| formula | space group | theory | result |
|---|---|---|---|
| CuBiO2 | Pma2, #28 | SevenNet-0 (machine-learned potential) | unit-cell volume (Z = 2) 134.9 Å³; volume per atom 16.86 Å³ |
| γ-MnSe | - | r²SCAN | cell volume (Z = 2) 100.0 Å³ |
| GeNb2GaSb2 | P-4m2 | LDA | unit-cell volume (6 atoms) 110.0 Å³; volume per atom 18.34 Å³ |
| PbSnS2 | C2/m, #12 | HSEsol | unit cell volume (16 atoms) 394.7 Å³ |
| YBr3 | Pmmn, #59 | PBEsol | unit cell volume 269.3 Å³; number of formula units Z 2; volume per atom 33.66 Å³ |
| CoAgRu | P2/m, #10 | PBEsol | volume of the conventional unit cell 81.38 Å³; number of formula units Z 2 |
| Rh2NiIn4 | I4/mmm | optB86b-vdW | unit cell volume (14 atoms) 255.1 Å³ |
| Bi4Ga5Rh3O18 | P2 | r²SCAN | unit-cell volume (Z = 1) 398.4 Å³ |
| La3Ti2N5I2 | P4mm, #99 | r2SCANh | cell volume V 236.0 Å³; number of formula units Z 1 |
| CuRuO5 | I4/mmm, #139 | r2SCAN+rVV10 | unit-cell volume (Z = 4) 394.5 Å³ |
| Fe8Ir | I4/mmm | r²SCAN | cell volume 219.4 Å³; number of formula units Z 2; volume per atom 12.19 Å³ |
| Ru5CoAl6 | Cmmm, #65 | PET-OMat-S (machine-learned potential) | cell volume 318.8 Å³; number of formula units Z 2; volume per atom 13.28 Å³ |
| BaYNiS3 | Cmcm, #63 | r²SCAN | volume of the unit cell (Z = 4) 549.8 Å³ |
| Li3Ag3Sn2 | Pmm2, #25 | PBEsol | conventional cell volume (8 atoms) 138.8 Å³ |
| Y3CuSe6 | P-1, #2 | PBEsol | unit cell volume 240.7 Å³; number of atoms in the cell 10 |
| B2 LuIr | Pm-3m, #221 | rVV10 | unit cell volume (2 atoms) 38.84 Å³ |
| RbBrF6 | R-3m, #166 | WC | conventional cell volume (hexagonal axes) 401.2 Å³; number of atoms in the cell 24; volume per atom 16.72 Å³ |
| Li4Nb4S7O | Cm, #8 | r²SCAN | unit cell volume 484.2 Å³; number of formula units Z 2 |
| Ca2PtO4 | Cmmm, #65 | MACE-MPA-0 (machine-learned potential) | cell volume V 204.4 Å³; number of atoms in the cell 14; volume per atom 14.60 Å³ |
| PtCu5 | Cmmm, #65 | MEAM (force field) | unit cell volume 148.8 Å³; number of formula units Z 2; volume per atom 12.40 Å³ |
| Ni2AuAgSn4 | C2/m, #12 | BEEF-vdW | unit cell volume (16 atoms) 334.8 Å³; volume per atom 20.93 Å³ |
| C6O3N6 | P6_3/m, #176 | r2SCAN+D4 | unit-cell volume (Z = 2) 422.1 Å³ |
| NiAs-type PtSn | P63/mmc | r²SCAN | cell volume (4 atoms) 81.24 Å³ |
| NbMo2Al12 | Cm, #8 | PBEsol | unit cell volume (30 atoms) 483.2 Å³ |